Within DFT (r2SCAN), MnO2 (I4/m) (start: r²SCAN) is found to have a r²SCAN bandgap before the G₀W₀ correction of 1.43 eV.